DFT results

Cu2CdSiS2Te2 (C2) / r²SCAN+D3(BJ)-ATM / unit cell volume (Z = 2) 366.4 Å³
SiO2 (P6_322, no. 182) / PET-OMat-S (machine-learned potential) / unit cell volume (Z = 4) 194.0 Å³
Cu2GeTeS2 (Cc, no. 9) / r2SCAN / volume of the unit cell 501.6 Å³ / number of atoms in the cell 24
Mo3TiN4 (P2/m, no. 10) / r2SCAN / unit cell volume 79.26 Å³ / number of formula units Z 1
kesterite SnZnCu2Se4 / r2SCAN / unit cell volume (16 atoms) 369.8 Å³
Ca6Ge5N2 (Pmmn) / r2SCAN / cell volume (26 atoms) 562.9 Å³
olivine Cd2GeO4 / r2SCAN / unit cell volume (Z = 4) 385.8 Å³
HgSnSe (R3m) / r²SCAN+rVV10 / unit cell volume (hexagonal axes, 9 atoms) 316.4 Å³
Sr3In4Ga2As6 (C2/c) / r2SCAN / volume of the conventional unit cell (Z = 4) 1628 Å³ / volume per atom 27.13 Å³
SnZn2SeS3 (Cm, no. 8) / HSE06 / unit cell volume 333.3 Å³ / number of formula units Z 2
Pt4Zr3As4 (I-42m, no. 121) / PET-MAD-S 1.6 (machine-learned potential) / volume of the unit cell 461.1 Å³ / number of atoms in the cell 22 / volume per atom 20.96 Å³
C6H8N2O2 (P2_1/c, no. 14) / r²SCAN+D3(BJ) / unit cell volume 303.5 Å³ / number of formula units Z 2 / volume per atom 8.431 Å³
MgGeO4H2 (P2_1/c, no. 14) / r2SCAN / unit-cell volume 123.7 Å³ / number of atoms in the cell 16
WSnBaO6 (P312, no. 149) / MS-PBEl / cell volume V 146.2 Å³ / number of atoms in the cell 9
BiSbTeS2 (R-3m, no. 166) / r²SCAN+rVV10 / volume of the unit cell (hexagonal axes) 841.2 Å³ / number of formula units Z 6 / volume per atom 28.04 Å³
Al3GaP3Sb (Pmm2, no. 25) / PET-OMAD-S (machine-learned potential) / unit cell volume 178.2 Å³ / number of formula units Z 1 / volume per atom 22.28 Å³
Ru2MoNb3 (P4/mmm, no. 123) / PBEsol / volume of the unit cell (Z = 1) 94.44 Å³
Ga3Ti2 (Fdd2, no. 43) / r2SCAN / unit cell volume (40 atoms) 622.0 Å³
InAgSiS4 (I-4, no. 82) / r2SCAN / unit cell volume (Z = 2) 338.8 Å³ / volume per atom 24.20 Å³
Al2PbO4 (Ama2, no. 40) / r2SCAN / cell volume (Z = 4) 398.4 Å³
rock-salt ScN (Fm-3m) / LDA / unit-cell volume (8 atoms) 87.26 Å³
Cu6Pt (P-1, no. 2) / r2SCAN / unit-cell volume 84.78 Å³ / number of formula units Z 1
Cd4Sn4Se5STe2 (I4mm) / SevenNet-l3i5 (machine-learned potential) / cell volume V 866.4 Å³ / number of atoms in the cell 32
Os7U4Ge6 (Im-3m, no. 229) / PBE / conventional cell volume (34 atoms) 579.7 Å³
Fe7GaTe8 (C2) / r2SCAN / unit-cell volume 862.4 Å³ / number of formula units Z 2
NiCrO4 (Cmcm) / r2SCAN / unit cell volume (Z = 4) 271.9 Å³ / volume per atom 11.33 Å³
NaAg7O4 (R-3m) / r2SCAN / cell volume V (hexagonal axes) 648.3 Å³ / number of formula units Z 3
InZn2Au4Mg (R-3m, no. 166) / r2SCAN / unit cell volume (hexagonal axes) 412.8 Å³ / number of formula units Z 3 / volume per atom 17.20 Å³
La2YO2 (I4/mmm) / PBEsol / volume of the conventional unit cell 279.9 Å³ / number of formula units Z 2
B3N2P (Imm2, no. 44) / PBEsol / unit cell volume 91.73 Å³ / number of formula units Z 2
Zn3AgCu2Sr3 (P-62c, no. 190) / r²SCAN+D3(BJ) / cell volume 404.7 Å³ / number of atoms in the cell 18 / volume per atom 22.49 Å³
FeCaO3 (R-3c, no. 167) / r2SCAN / cell volume V (hexagonal axes) 315.6 Å³ / number of formula units Z 6 / volume per atom 10.52 Å³